formula	symmetry	method	result
MgZrNi2Bi2	I-42d	DFT (r2SCAN)	maximum longitudinal piezoelectric stress coefficient 0.06 C/m²; maximum d33 over all directions 0.6 pC/N; max. shear d coefficient 2.0 pC/N; unsigned hydrostatic piezo coefficient dh 0.0 pC/N; longitudinal piezoelectric g constant maximised over direction 2.1 mV m/N; largest electromechanical coupling k_t² 0.0 %
BaGe2S5	Fd-3m, no. 227	hybrid DFT (HSE06)	calculated electronic band gap 3.4 eV